Q: What does PBEsol give for Cd<sub>4</sub>TeSe<sub>3</sub> (Cm)?
A: The unit-cell volume is 474.8 Å³, the number of formula units Z is 2 and the volume per atom is 29.68 Å³.

Task: estimate the PBEsol result for Li<sub>2</sub>TlAsBr<sub>6</sub> (R-3, no. 148).
Answer: unit cell volume (hexagonal axes, Z = 3) 892.5 Å³ and volume per atom 29.75 Å³

Q: What does SevenNet-l3i5 (machine-learned potential) give for Cu<sub>7</sub>Pt<sub>5</sub> (Cmmm)?
A: The unit cell volume (Z = 2) is 326.9 Å³.

Q: What does HSE06+D3 give for BiTeCl (P63mc)?
A: The conventional cell volume (Z = 2) is 187.0 Å³.